DFT results

compound & symmetry & system & method & result \\
\hline
InGa2Al5N8 & P3m1 & neutral V(Al) (site 5 of 5), 64-atom host supercell & SCAN0 & calculated energy separation between the highest filled and lowest empty states 0.814 eV; net magnetic moment of the simulation cell (spin only) 3 Bohr magnetons; maximum local spin moment 0.584 Bohr magnetons \\
chalcopyrite MgSiP2 & I-42d & Nb(Si), sublattice concentration 1/10 & DD-RSH-CAM & calculated energy separation between the highest filled and lowest empty states 1.534 eV; net magnetic moment of the simulation cell (spin only) 1 Bohr magnetons; maximum local spin moment 0.723 Bohr magnetons \\
Sr2Sb2O2S3 & C2/m & neutral Sb(i), 27-atom host supercell & r2SCAN & calculated energy separation between the highest filled and lowest empty states 0.217 eV \\
CsMg4Bi3 & P4/mmm & neutral O(i), 32-atom host supercell & PBEsol & calculated energy separation between the highest filled and lowest empty states 0.147 eV \\
Pb5SnS5Se & Pm & - & LDA & calculated energy separation between the highest filled and lowest empty states 0.025 eV; calculated largest Eg near the Fermi energy 0.213 eV \\
Y3CuO6 & P-1 & - & HSE12 & calculated energy separation between the highest filled and lowest empty states 2.882 eV \\
cinnabar (HgS) & - & Re(Hg), sublattice concentration 1/12 & r2SCAN+rVV10 & calculated energy separation between the highest filled and lowest empty states 0.000 eV \\